Simulation summary

- Y7Sc [Fm-3m]: r2SCAN largest local spin moment inside an integration sphere 0.84 μB
- CuGaTeS [Cc], H in an interstitial position: r²SCAN with HSE06 band edges (remark: further charges may be stable) zero-phonon line for electron capture in charge state 0 0.85 eV, reorganization energy for electron capture by the q = 0 defect 0.27 eV, average phonon energy for electron capture in charge state 0 103 meV, classical CC-diagram barrier to nonradiative electron trapping by a defect of charge 0 0.31 eV, peak photon energy emitted if electron capture by the 0 charge state is radiative 0.58 eV, full width at half maximum of the emission band at 300 K for electron capture at charge 0 0.40 eV
- InAl₄PAs₄ [R3m]: r2SCAN directionally averaged hole effective mass (harmonic mean) 0.292 m_e
- tetragonal Nb₅Ge₃: rev-vdW-DF2 net magnetization 0.00 μB per atom
- intermetallic MnPd₈Pt₂ [C2/m]: r2SCAN net magnetization 0.64 μB per atom
- BaMgB₂O₅ [P2₁/c]: r2SCAN distance to the convex hull 0.0 meV per atom, cohesive energy per atom 6.30 eV/atom, ρ 3.95 g/cm³
- La₈Sb₃Te₄Se [R-3m]: r²SCAN+rVV10 computed Eg^SOC 0.00 eV
- Y₄O₄Se₃ [Amm2]: r2SCAN elastic modulus c11 199 GPa, elastic modulus c12 51.9 GPa, elastic modulus c13 48.2 GPa, elastic modulus c22 205 GPa, elastic modulus c23 60.8 GPa, elastic modulus c33 146 GPa
- MgOs3B4 [Cmcm]: HSE06 + spin-orbit coupling relaxation-time-normalized electrical conductivity of the undoped crystal at 300 K 280 ×10¹⁸ per Ω m s, relaxation-time-normalized electrical conductivity of the undoped crystal at 600 K 270 ×10¹⁸ per Ω m s, relaxation-time-normalized electrical conductivity of the undoped crystal at 900 K 260 ×10¹⁸ per Ω m s
- MgNi4Cu [F-43m], neutral Ni vacancy, Ni-rich: r2SCAN E_f 0.99 eV
- NaBiO₃ (0001)/Ge (100) heterojunction: r²SCAN+rVV10 with HSE06 band edges hole barrier from NaBiO₃ into Ge -3.34 eV, electron barrier from Ge into NaBiO₃ -1.37 eV
- Cr₄TiC₅ (chromium titanium carbide) [R-3m]: r2SCAN density of states within about 0.2 eV of the Fermi energy 0.311 states/eV per atom, DOS spin polarization near EF 54.86 %, maximum atom-resolved spin moment 2.004 μB
- R-Nb₂O₅, under uniaxial strain of -3% in the [001] direction: BLYP (remark: without LO-TO splitting) highest-frequency Γ mode without LO–TO splitting 784 1/cm [expt.: unstrained Nb2O5 (N, C2/m): highest zone-centre phonon = 995 cm⁻¹ (298 K)]
- TiSSe, ultrathin sheet, +2% in-plane uniaxial strain perpendicular to the shortest lattice vector: SevenNet-l3i5 (machine-learned potential) E(ε) − E(0) 2.399 meV per atom, 2D uniaxial stress σ (positive in tension) 1.096 N/m
- BiMg₂GaO₆ (bismuth magnesium gallium oxide) [R3]: r2SCAN electron Fröhlich parameter αe 1.22, polaron binding energy for electrons 86 meV, polaron mass for electrons 0.47 m_e, average ħω_LO 70 meV
- intermetallic WRuPd [Cmcm]: r2SCAN W 5d contribution to N(EF) in states per eV per W atom 0.81, Ru 4d contribution to N(EF) in states per eV per Ru atom 0.81, Pd 4d contribution to N(EF) in states per eV per Pd atom 0.33